DFT results

Calculations on monoclinic UBr₃Cl (space group #12) with r²SCAN+rVV10 yield an EFG V_zz (Cl) of -5.49 ×10²¹ V/m², a η_Q(Cl) of 0.76, a modulus of the chlorine nuclear quadrupole coupling e²Qq/h of 10.9 MHz and a highest nuclear quadrupole resonance frequency of chlorine of 5.93 MHz. With r²SCAN+rVV10 with HSE06 band edges, we obtain for a F4̄3m cadmium telluride (110)/Pnma calcium titanate (001) junction a valence band offset ΔE_v (positive if lower in the substrate) of 2.65 eV and a conduction band offset ΔE_c (positive if lower in the substrate) of 0.02 eV. Calculations on cubic intermetallic YScIr₂ (space group #225) with r2SCAN yield a distance between the nearest scandium and iridium atoms of 2.87 Å and a distance between the nearest yttrium and iridium atoms of 2.87 Å. With r2SCAN, we obtain for monoclinic intermetallic MnIr₅ (space group #8) a bulk modulus B of 307 GPa. With r2SCAN, we obtain for Sr2NiPd3Sb4 (space group P-4m2) an interband part of Im ε(ω) at a photon energy of 0.5 eV of 90, an interband part of Im ε(ω) at a photon energy of 0.75 eV of 36, an interband part of Im ε(ω) at a photon energy of 1 eV of 32, an interband part of Im ε(ω) at a photon energy of 1.25 eV of 16, an interband part of Im ε(ω) at a photon energy of 1.5 eV of 11 and an interband part of Im ε(ω) at a photon energy of 2 eV of 7.1. Calculations on monoclinic InGaAl₈As₄P₆ (space group #6) with HSE06 yield an average volume per atom of 21.9 Å3/atom. Calculations on trigonal Li₂UN₂ (lithium uranium nitride) (space group #164) with r2SCAN yield an E_above_hull of 42 meV/atom, a crystal binding energy relative to isolated atoms of 4.74 eV/atom and a ρ_calc of 7.92 g/cm^3. With r²SCAN+rVV10 shifted to the HSE06 gap, we obtain for C18H10O3S3 (space group P-1) a theoretical absorption onset energy minus bandgap of 0.10 eV, a photon energy at which the direct absorption coefficient reaches 10 μm⁻¹ of 2.10 eV and a maximum theoretical PV efficiency for a 0.5-micrometer-thick absorber (direct absorption only) of 21.2 %. Calculations on tetragonal RhPdSb (rhodium palladium antimonide) (space group #129) with r2SCAN yield an avg. Bader charge (Rh) of -0.37 e, an avg. Bader charge (Pd) of -0.19 e and an avg. Bader charge (Sb) of 0.57 e. Calculations on rhombohedral VPbO₂ (vanadium lead oxide) (space group #166) (uniaxially strained by +2% along [112̄0], zero transverse strain) with PBEsol yield a theoretical energy band gap of 0.00 eV. With r²SCAN+rVV10, we obtain for trigonal intermetallic SrPb₂ (space group #164) a shear modulus of 17 GPa and a tensile modulus of 43 GPa. Calculations on trigonal Ga₃AlAs₂Bi₂ (space group #156) (at the lattice parameters of Ga₃AlAs₂Sb₂) with HSE06 yield a theoretical energy band gap of 0.00 eV. Calculations on hexagonal Al(IO₃)₃ (space group #173) (at a temperature of 300 K) with r2SCAN yield a median free path of the heat carriers of 29 nm, a median group velocity of heat-carrying phonons of 2.2 km/s and a median heat-carrier lifetime of 12 ps. With r2SCAN, we obtain for Ag2Zn (space group I4/mmm) (+2.4% biaxial strain in the (100) plane) a DOS within ~0.2 eV of E_F of 0.273 states/eV per atom, a mean carrier speed at the Fermi energy of 12.07 10⁵ m/s and an average in-plane stress (σ_xx + σ_yy)/2 (tensile > 0) of 1.314 GPa. Calculations on BaPtAgBi2 (space group P4/nmm) with r²SCAN+rVV10 yield an average interband dielectric loss factor ε″ over the 800–2500 nm band of 26. Calculations on C16H14N2O4 (space group P-1) with r²SCAN+rVV10 shifted to the HSE06 gap yield a photon energy at which the direct absorption coefficient reaches 1 μm⁻¹ of 3.53 eV, a theoretical absorption onset energy minus bandgap of 0.00 eV, a photon energy at which the direct absorption coefficient reaches 10 μm⁻¹ of 3.64 eV, a 589 nm absorption coefficient due to k-conserving transitions of 0.00 per μm and a maximum theoretical PV efficiency for a 0.5-micrometer-thick absorber (direct absorption only) of 1.1 %.